Simulation summary

When rhombohedral Al3RuCa2 (R-3m, no. 166) is calculated with r²SCAN, the cell volume (hexagonal axes, 18 atoms) is 353.0 Å³ and the volume per atom is 19.61 Å³.

When HgZn2In2O6 (R3m) is calculated with MACE-MPA-0 (machine-learned potential), the unit cell volume (hexagonal axes) is 469.9 Å³ and the number of atoms in the cell is 33.

When orthorhombic Al3B5N8 (Pmm2, no. 25) is calculated with LDA, the cell volume V is 154.5 Å³ and the number of atoms in the cell is 16.

We ran r²SCAN on tetragonal ZrGeTe (P4/nmm, no. 129) and found that its volume of the conventional unit cell (6 atoms) is 143.2 Å³.

We ran MACE-MPA-0 (machine-learned potential) on trigonal Cu3NiPt2 (P-3m1, no. 164) and found that its conventional cell volume (Z = 1) is 80.30 Å³.

We ran r2SCAN+rVV10 on monoclinic SbSe2 (C2/m, no. 12) and found that its cell volume V (Z = 8) is 658.6 Å³.

When γ-AlH3 is calculated with SevenNet-0+D3(BJ) (machine-learned potential), the cell volume is 223.4 Å³ and the number of formula units Z is 6.

We ran MACE-MPA-0+D3(BJ) (machine-learned potential) on monoclinic Sn2S3Se (C2/m, no. 12) and found that its unit cell volume is 550.8 Å³ and its number of formula units Z is 4.

We ran r²SCAN on CaO and found that its volume of the conventional unit cell (8 atoms) is 110.0 Å³.

We ran r2SCAN+rVV10 on monoclinic UPb2Li2S6 (C2/m, no. 12) and found that its volume of the conventional unit cell is 532.8 Å³, its number of formula units Z is 2 and its volume per atom is 24.22 Å³.

When orthorhombic Sn5Rh3Y2 (Cmc21, no. 36) is calculated with r²SCAN, the conventional cell volume (Z = 4) is 840.4 Å³ and the volume per atom is 21.01 Å³.

When LaScOS2 (P4/nmm) is calculated with r²SCAN, the volume of the conventional unit cell (Z = 2) is 203.7 Å³.

We ran r²SCAN on MnP-type NiSi (Pnma, no. 62) and found that its unit cell volume is 95.12 Å³ and its number of formula units Z is 4.

We ran r²SCAN on InGaAl2P4 (Pm) and found that its unit cell volume (16 atoms) is 345.7 Å³.

We ran r2SCAN+D3(BJ) on Te2Se (R3m) and found that its cell volume V (hexagonal axes, Z = 3) is 277.4 Å³.

We ran r²SCAN on KZn2GaSe4 (I-4) and found that its unit cell volume (16 atoms) is 427.3 Å³.